DFT results

r2SCAN run on GdNiC2 [Amm2] finished: energy above hull = 0.0 meV/atom, cohesive energy = 6.36 eV/atom, states at Fermi level = 0.25 per eV per atom, unenhanced Sommerfeld coefficient = 2.36 mJ/(mol K²), density = 8.01 g/cm³
r2SCAN run on Ca3Cu2Ga4 [C2/m] finished: energy above hull = 18 meV/atom, cohesive energy = 3.26 eV/atom, states at Fermi level = 0.42 per eV per atom, unenhanced Sommerfeld coefficient = 8.82 mJ/(mol K²), density = 4.76 g/cm³
r2SCAN+rVV10 run on GeK3Se3 [C2/m] finished: isochoric heat capacity (50 K) = 81.2 J/(mol K), isochoric heat capacity (100 K) = 132.3 J/(mol K), isochoric heat capacity (200 K) = 161.0 J/(mol K), isochoric heat capacity (298 K) = 168.0 J/(mol K), isochoric heat capacity (600 K) = 172.9 J/(mol K), isochoric heat capacity (1000 K) = 174.3 J/(mol K)
r2SCAN+rVV10 run on SrCaN [P21/m] finished: energy above hull = 10 meV/atom, cohesive energy = 3.80 eV/atom, states at Fermi level = 0.27 per eV per atom, unenhanced Sommerfeld coefficient = 1.92 mJ/(mol K²), density = 2.95 g/cm³
r2SCAN run on CoFe2Zr3 [P4/mmm] finished: energy above hull = 80 meV/atom, cohesive energy = 5.31 eV/atom, states at Fermi level = 0.76 per eV per atom, unenhanced Sommerfeld coefficient = 10.68 mJ/(mol K²), density = 7.47 g/cm³
PET-OMAD-S (machine-learned potential) run on Ta2Sn [I4/mmm] finished: entropy at 298.15 K = 113.61 J/(mol K)
r2SCAN run on Ge4La2PdRh3 [P-4m2] finished: energy above hull = 35 meV/atom, cohesive energy = 5.29 eV/atom, states at Fermi level = 0.67 per eV per atom, unenhanced Sommerfeld coefficient = 15.7 mJ/(mol K²), density = 8.67 g/cm³
PBEsol run on CoTe [P63/mmc] finished: entropy at 298.15 K = 71.18 J/(mol K)
PET-MAD, harmonic, at constant volume, on a structure that the potential relaxed and DFT didn't run on K2BiPaO6 [Fm-3m] finished: harmonic heat capacity at 298 K by a learned potential = 211 J/(mol K)
r2SCAN+rVV10 run on amorphous Si0.41Mg0.31Al0.28Ox (remark: a learned potential made the glass) finished: vibrational entropy at 300 K = 1.73 k_B per atom, zero-point energy = 92.9 meV/atom
PBEsol+DMFT run on Nb2S6W [C2/m] finished: electronic heat capacity coefficient γ = 5.931 mJ/(mol K²)
r2SCAN run on ordered Sr0.8Ca0.2O [I4/m] finished: vibrational entropy (50 K) = 3.0 J/(mol K), vibrational entropy (100 K) = 13.6 J/(mol K), vibrational entropy (200 K) = 35.6 J/(mol K), vibrational entropy (298 K) = 52.4 J/(mol K), vibrational entropy (600 K) = 85.0 J/(mol K), vibrational entropy (1000 K) = 110.0 J/(mol K)